{"formula": "orthorhombic Ca2B2O5", "sg": "No. 19", "xc": "r2SCAN", "volume of the unit cell [Å³]": 432.0, "number of atoms in the cell": 36}
{"formula": "tetragonal Ta3Ru2W", "sg": "No. 123", "xc": "AM05", "conventional cell volume (6 atoms) [Å³]": 95.02}
{"formula": "cubic La3Pd6Al2", "sg": "No. 229", "xc": "r2SCAN", "volume of the conventional unit cell (Z = 4) [Å³]": 906.0}
{"formula": "(NO2)(PO3)", "sg": "P63/m", "xc": "r²SCAN+rVV10", "unit cell volume (Z = 2) [Å³]": 186.6}
{"formula": "rhombohedral K3Au3Sb2", "sg": "No. 166", "xc": "LDA", "unit cell volume (hexagonal axes) [Å³]": 650.1, "number of atoms in the cell": 24}
{"formula": "trigonal Ga2NP", "sg": "No. 156", "xc": "PBE", "unit-cell volume (Z = 1) [Å³]": 64.58}
{"formula": "TiZn4", "sg": "Imma", "xc": "PBEsol", "volume of the unit cell (20 atoms) [Å³]": 286.4}
{"formula": "delafossite AgCrO2", "sg": "R-3m", "xc": "r²SCAN+rVV10", "unit-cell volume (hexagonal axes) [Å³]": 141.0, "number of atoms in the cell": 12, "volume per atom [Å³]": 11.75}
{"formula": "orthorhombic Nd3S2Br5", "sg": "No. 62", "xc": "r²SCAN+rVV10", "volume of the unit cell [Å³]": 1108, "number of formula units Z": 4}
{"formula": "rhombohedral Cs2PbBi2Te5", "sg": "No. 166", "xc": "r²SCAN+rVV10", "volume of the unit cell (hexagonal axes, 60 atoms) [Å³]": 2356}
{"formula": "Rb2HgGeTe4", "sg": "I-42m", "xc": "r²SCAN+rVV10", "unit cell volume (16 atoms) [Å³]": 557.0}
{"formula": "tetragonal AgAuZnSiS4", "sg": "No. 82", "xc": "PET-OMAD-S (machine-learned potential)", "unit cell volume (16 atoms) [Å³]": 321.4}
{"formula": "rhombohedral SrPbF6", "sg": "No. 148", "xc": "PBEsol", "unit cell volume (hexagonal axes, Z = 3) [Å³]": 326.3}
{"formula": "triclinic ordered InAs0.2P0.6Sb0.2", "sg": "No. 1", "xc": "MACE-MPA-0 (machine-learned potential)", "cell volume V (10 atoms) [Å³]": 287.4}
{"formula": "tetragonal ScPd2Au", "sg": "No. 123", "xc": "PBEsol", "volume of the conventional unit cell [Å³]": 63.36, "number of atoms in the cell": 4}
{"formula": "tetragonal GaSc2InN4", "sg": "No. 123", "xc": "SevenNet-0 (machine-learned potential)", "unit cell volume [Å³]": 92.54, "number of formula units Z": 1, "volume per atom [Å³]": 11.57}
{"formula": "CoV2Se4", "sg": "C2/m", "xc": "PBEsol", "cell volume [Å³]": 223.9, "number of formula units Z": 2}
{"formula": "orthorhombic ScNb2B4", "sg": "No. 71", "xc": "PET-OMAD-S (machine-learned potential)", "unit-cell volume (Z = 2) [Å³]": 147.6}
{"formula": "hexagonal WO3", "sg": "No. 173", "xc": "LDA", "cell volume V (8 atoms) [Å³]": 93.28}
{"formula": "rhombohedral Sc3AlN4", "sg": "No. 166", "xc": "r2SCAN", "conventional cell volume (hexagonal axes) [Å³]": 254.4, "number of formula units Z": 3}
{"formula": "rhombohedral Cs2NpV3F12", "sg": "No. 166", "xc": "r²SCAN+U", "unit cell volume (hexagonal axes) [Å³]": 898.0, "number of formula units Z": 3}
{"formula": "Sr2CrVO6", "sg": "P63mc", "xc": "r²SCAN+U", "unit cell volume [Å³]": 240.2, "number of formula units Z": 2, "volume per atom [Å³]": 12.01}
{"formula": "MgMnGe", "sg": "P4/nmm", "xc": "r2SCAN", "unit cell volume [Å³]": 105.1, "number of formula units Z": 2}
{"formula": "tetragonal ordered Sn0.25Si0.75", "sg": "No. 115", "xc": "GFN1-xTB (tight binding)", "conventional cell volume (4 atoms) [Å³]": 96.37}
{"formula": "pyrite-type ZnSe2", "sg": "No. 205", "xc": "PBEsol", "volume of the conventional unit cell (12 atoms) [Å³]": 242.2}
{"formula": "GaP", "sg": "I-4m2", "xc": "MS2", "unit cell volume [Å³]": 65.06, "number of atoms in the cell": 4, "volume per atom [Å³]": 16.26}
{"formula": "RbLaMnS3", "sg": "Cmcm", "xc": "r²SCAN+rVV10", "cell volume (24 atoms) [Å³]": 675.6}
{"formula": "monoclinic CaYON", "sg": "No. 14", "xc": "PBE", "volume of the unit cell [Å³]": 234.6, "number of formula units Z": 4, "volume per atom [Å³]": 14.66}
{"formula": "orthorhombic Ti3FeIr2GaAl2", "sg": "No. 38", "xc": "r2SCAN", "unit cell volume (Z = 4) [Å³]": 531.0}
{"formula": "orthorhombic LaY2S3", "sg": "No. 71", "xc": "PBE", "unit-cell volume (12 atoms) [Å³]": 270.4}
{"formula": "Ga2Ge2O7", "sg": "Fd-3m", "xc": "LDA", "conventional cell volume (88 atoms) [Å³]": 822.5}
{"formula": "trigonal TaHfN", "sg": "No. 157", "xc": "r2SCAN", "volume of the conventional unit cell (9 atoms) [Å³]": 127.2, "volume per atom [Å³]": 14.13}